Simulation summary

Within r2SCAN meta-GGA, CrB-type ThRu is found to have a mean interband ε2 from 800 to 2500 nm of 52.
tetragonal Ta5W4Ru (P4/mmm) was studied in r2SCAN meta-GGA, where its mean interband ε2 from 800 to 2500 nm equals 44.
Within r2SCAN meta-GGA, orthorhombic Nb12Ga3Sn (Pmmm) is found to have a mean interband ε2 from 800 to 2500 nm of 48.
tetragonal Ba2La2Sb2O (I4/mmm) was studied in r2SCAN+rVV10, where its mean interband ε2 from 800 to 2500 nm equals 8.3.
orthorhombic Hf5C4N (Immm) was studied in r2SCAN meta-GGA, where its mean interband ε2 from 800 to 2500 nm equals 9.6.
Within r2SCAN meta-GGA, trigonal Ta3Cr8Ga (P3m1) is found to have a mean interband ε2 from 800 to 2500 nm of 54.
TiPt2Zn2 (C2/m) was studied in r2SCAN meta-GGA, where its mean interband ε2 from 800 to 2500 nm equals 31.
Within r2SCAN meta-GGA, monoclinic CaPdAu11 (C2/m) is found to have a mean interband ε2 from 800 to 2500 nm of 37.